DFT results

With r2SCAN, we obtain for InAl3N4 (Pm) a volume of the unit cell of 369.3 Å³ and a number of formula units Z of 4.
Calculations on rhombohedral ZrWTi₂C₄ (R3̄m, rhombohedral) with PBEsol yield a unit cell volume (hexagonal axes, 24 atoms) of 255.3 Å³.
Calculations on hexagonal TlZr₃N₂ (P6₃/mmc, hexagonal) with r2SCAN+rVV10 yield a volume of the conventional unit cell (Z = 2) of 187.2 Å³ and a volume per atom of 15.60 Å³.
With r2SCAN, we obtain for tetragonal Ta₂FeNi₉ (P4/mmm, tetragonal) a unit cell volume of 139.9 Å³ and a number of formula units Z of 1.
Calculations on orthorhombic Ca₂Ru₂N₃F₃ (Fmm2, orthorhombic) with PBE yield a conventional cell volume of 721.0 Å³, a number of atoms in the cell of 40 and a volume per atom of 18.02 Å³.
With r2SCAN, we obtain for GdCo2Ni2B (Cmm2) a unit cell volume (24 atoms) of 295.2 Å³ and a volume per atom of 12.30 Å³.
With MACE-MPA-0+D3(BJ) (machine-learned potential), we obtain for rhombohedral As₃Se₂SCl₃ (R3, rhombohedral) a unit cell volume (hexagonal axes) of 689.2 Å³, a number of formula units Z of 3 and a volume per atom of 25.53 Å³.
Calculations on monoclinic Ca₃AgAl₃ (C2/m, monoclinic) with r2SCAN yield a volume of the conventional unit cell of 724.6 Å³ and a number of atoms in the cell of 28.
With r2SCAN, we obtain for cubic TlS (Fm3̄m, cubic) a unit cell volume of 194.6 Å³ and a number of atoms in the cell of 8.
Calculations on rhombohedral BaClBr (R3̄m, rhombohedral) with HSE06 yield a volume of the unit cell (hexagonal axes) of 644.7 Å³ and a number of formula units Z of 6.
With SCAN, we obtain for orthorhombic TlTaS₃ (Pnma, orthorhombic) a unit cell volume (Z = 4) of 471.8 Å³.
Calculations on NiAs-type RhBi with r2SCAN yield a cell volume V of 84.07 Å³, a number of formula units Z of 2 and a volume per atom of 21.02 Å³.
Calculations on tetragonal AlIn₂GaAs₄ (P4̄2m, tetragonal) with PET-OMAD-S+D3(BJ) (machine-learned potential) yield a unit cell volume of 197.1 Å³, a number of formula units Z of 1 and a volume per atom of 24.64 Å³.
With r2SCAN, we obtain for CrRh5 (P-62m) a unit cell volume (Z = 1) of 79.94 Å³ and a volume per atom of 13.32 Å³.
Calculations on B1 NaF with optB88-vdW yield a volume of the unit cell (Z = 4) of 101.0 Å³.
Calculations on WMoRu6 (P-6m2) with MACE-MPA-0 (machine-learned potential) yield a volume of the unit cell of 115.9 Å³, a number of formula units Z of 1 and a volume per atom of 14.48 Å³.
Calculations on tetragonal Ba₂Nb₅O₉ (P4/mmm, tetragonal) with SevenNet-l3i5 (machine-learned potential) yield a cell volume V of 221.8 Å³, a number of atoms in the cell of 16 and a volume per atom of 13.86 Å³.
Calculations on Ba2Rh5Ga4 (Fmmm) with r2SCAN yield a unit cell volume of 871.6 Å³ and a number of formula units Z of 4.
Calculations on rhombohedral CaInAsSe (R3m, rhombohedral) with PBEsol yield a unit cell volume (hexagonal axes) of 375.7 Å³ and a number of atoms in the cell of 12.
With SevenNet-0 (machine-learned potential), we obtain for tetragonal Ba₂Zr₂S₅ (P4/mmm, tetragonal) a unit cell volume of 237.3 Å³ and a number of atoms in the cell of 9.
Calculations on monoclinic HgZrF₅ (P2₁/c, monoclinic) with r2SCAN yield a unit-cell volume of 410.2 Å³, a number of atoms in the cell of 28 and a volume per atom of 14.65 Å³.
Calculations on trigonal Sn₃S₂Se₄ (P3̄m1, trigonal) with rev-vdW-DF2 yield a unit cell volume (9 atoms) of 226.5 Å³.
With PBE+U, we obtain for trigonal MnAl₂O₄F (P3₂, trigonal) a cell volume V (Z = 3) of 327.8 Å³.
Calculations on monoclinic Pa₂GeO₆ (Cm, monoclinic) with r2SCAN yield a volume of the unit cell of 238.9 Å³ and a number of formula units Z of 2.
With r2SCAN+rVV10, we obtain for hexagonal BiMnO₃ (P6₃cm, hexagonal) a unit cell volume (30 atoms) of 397.5 Å³ and a volume per atom of 13.25 Å³.
With MACE-MPA-0 (machine-learned potential), we obtain for NaZnSb (F-43m) a unit cell volume (12 atoms) of 306.2 Å³.
With PBE, we obtain for PbSi5Ge6 (P3m1) a unit cell volume (12 atoms) of 281.7 Å³.
With r2SCAN+rVV10, we obtain for YBi2SbTe6 (P21/m) a unit cell volume of 2080 Å³ and a number of formula units Z of 6.
With HSE06, we obtain for CsK3Ag2Sb2 (Pm) a conventional cell volume (8 atoms) of 297.2 Å³.
Calculations on Heusler ScPd₂Al with PBE yield a unit cell volume (16 atoms) of 260.6 Å³.
Calculations on tetragonal WZrTa₂Ge₂ (I4mm, tetragonal) with r2SCAN-L yield a unit cell volume (Z = 2) of 212.6 Å³ and a volume per atom of 17.71 Å³.
Calculations on Cd3Hg2Se4Te (Imm2) with PBEsol yield a conventional cell volume of 590.5 Å³ and a number of formula units Z of 2.